{"compound": "Sc2In3AlN6", "space_group": "P3m1", "method": "DFT (PBEsol)", "volume of the unit cell [Å³]": 136.3, "number of atoms in the cell": 12}
{"compound": "TlLu5S8", "space_group": "C2/m", "method": "DFT (r2SCAN)", "unit-cell volume (Z = 2) [Å³]": 700.8}
{"compound": "SnAuZr", "space_group": "P63mc, hexagonal", "method": "PET-OMAD-S (machine-learned potential)", "volume of the conventional unit cell [Å³]": 121.3, "number of formula units Z": 2, "volume per atom [Å³]": 20.22}
{"compound": "In2Pt3Pd3Ge", "space_group": "P-62m, hexagonal", "method": "DFT (r2SCAN)", "unit cell volume (9 atoms) [Å³]": 145.3}
{"compound": "divanadium pentoxide", "space_group": "I213, cubic", "method": "r²SCAN+U", "cell volume V (28 atoms) [Å³]": 814.0, "volume per atom [Å³]": 29.07}
{"compound": "zinc thioindate", "space_group": "I-4, tetragonal", "method": "DFT (r2SCAN)", "volume of the conventional unit cell [Å³]": 338.3, "number of atoms in the cell": 14}
{"compound": "Cu2Y4O9", "space_group": "P-421c, tetragonal", "method": "r²SCAN+U", "cell volume [Å³]": 378.9, "number of formula units Z": 2}
{"compound": "Ag3IBr2", "space_group": "P-3m1, trigonal", "method": "DFT (r2SCAN)", "conventional cell volume [Å³]": 154.2, "number of formula units Z": 1, "volume per atom [Å³]": 25.70}
{"compound": "ferric antimonate", "space_group": "P21/c, monoclinic", "method": "r²SCAN+U", "unit cell volume (12 atoms) [Å³]": 133.6}
{"compound": "Os3La2B5", "space_group": "C2, monoclinic", "method": "DFT (r2SCAN)", "cell volume V (Z = 2) [Å³]": 292.4}
{"compound": "B2 ScAl", "space_group": "Pm-3m", "method": "DFT (PBE)", "volume of the unit cell (Z = 1) [Å³]": 38.57}
{"compound": "dicesium carbonate", "space_group": "P21/c, monoclinic", "method": "optB88-vdW", "cell volume [Å³]": 497.3, "number of atoms in the cell": 24, "volume per atom [Å³]": 20.72}
{"compound": "ZnMnO2", "space_group": "P-6m2, hexagonal", "method": "MACE-MPA-0 (machine-learned potential)", "remark": "not the ground state", "volume of the unit cell [Å³]": 50.90, "number of atoms in the cell": 4, "volume per atom [Å³]": 12.73}
{"compound": "NbTi2Ge", "space_group": "P4/mmm, tetragonal", "method": "DFT (r2SCAN)", "conventional cell volume (Z = 1) [Å³]": 65.48}
{"compound": "Zn4HgSeTe4", "space_group": "P1", "method": "DFT (PBEsol)", "unit-cell volume (10 atoms) [Å³]": 279.2}
{"compound": "Li5GeS2", "space_group": "P-3m1", "method": "r²SCANh", "volume of the conventional unit cell [Å³]": 255.2, "number of atoms in the cell": 16}